We ran optPBE-vdW on Al1 O6 V2 (C2/m, no. 12) (remark: another spin order may be lower) and found that its net magnetic moment is 1.00 μB per formula unit.
When Co1 Fe5 Pd4 (Pmmm, no. 47) is calculated with r2SCAN+rVV10 (remark: another spin order may be lower), the net magnetic moment is 18.77 μB per formula unit.
When Be12 Ti1 (I4/mmm, no. 139) is calculated with SCAN, the net magnetic moment is 0.18 μB per formula unit.
When Li2FeBr5 (Cm) is calculated with vdW-DF-cx, the net magnetic moment is 0.00 μB per formula unit.
When Bi1 I2 S1 Tl1 (P2₁/m, no. 11) is calculated with rev-vdW-DF2, the net magnetic moment is 0.00 μB per formula unit.
When Hg1 Mn4 Pb1 (P-6m2, no. 187) is calculated with DFT (LDA), the net magnetic moment is 0.34 μB per formula unit.
When Cu2IrO5 (C2/c) is calculated with DFT-r2SCAN, the net magnetic moment is 0.00 μB per formula unit.
We ran DFT-HSE06 on D022 TaPd3 (I4/mmm) and found that its net magnetic moment is 0.00 μB per formula unit.
We ran DFT-HSE06 on CrAu2Pd (P4/mmm) (remark: other calculations of this phase find no net moment) and found that its net magnetic moment is 4.40 μB per formula unit.
We ran MS2 on full-Heusler CrCo₂Ge and found that its net magnetic moment is 4.0 μB per formula unit.
When MnPdAs (Pm) is calculated with DFT-r2SCAN, the net magnetic moment is 0.00 μB per formula unit.
When Fe1 Mn1 Pd2 (P4/mmm, no. 123) is calculated with WC (remark: not the ground state), the net magnetic moment is 7.58 μB per formula unit.
When rock-salt InAs (Fm-3m) is calculated with DFT-r2SCAN, the net magnetic moment is 0.00 μB per formula unit.
We ran TPSS on As1 Cl1 Cr1 Li1 (P3m1, no. 156) (remark: another spin order may be lower) and found that its net magnetic moment is 3.0 μB per formula unit.
We ran DFT-r2SCAN on Li5 Nd9 O48 Ti16 (Pm, no. 6) (remark: 4f moments left out) and found that its net magnetic moment is 0.00 μB per formula unit.
When Fe7Ni5P4 (P1) is calculated with DFT-r2SCAN, the net magnetic moment is 17.40 μB per formula unit.
We ran DFT-r2SCAN on Au1 Li3 O4 (Cmmm, no. 65) and found that its net magnetic moment is 0.00 μB per formula unit.
We ran DFT-r2SCAN on N1 Ti1 V2 (P4/nmm, no. 129) and found that its net magnetic moment is 0.00 μB per formula unit.
We ran DFT-r2SCAN on KNa11Rh6F36 (P3) (remark: the magnetic order is undecided) and found that its net magnetic moment is 0.00 μB per formula unit.
When Co4 Ni1 Ru3 (Amm2, no. 38) is calculated with DFT (LDA) (remark: another spin order may be lower), the net magnetic moment is 5.44 μB per formula unit.
We ran r2SCAN+rVV10 on Ca1 Cl2 I1 (P2/m, no. 10) and found that its net magnetic moment is 0.00 μB per formula unit.
When HoGa2 (Fd-3m) is calculated with PBEsol+SOC (remark: another spin order may be lower), the net magnetic moment is 3.50 μB per formula unit.
We ran r2SCAN+rVV10 on ZnBe2O3 (Imm2) and found that its net magnetic moment is 0.00 μB per formula unit.
We ran DFT-r2SCAN on LiTa3O8 (P21/c) and found that its net magnetic moment is 0.00 μB per formula unit.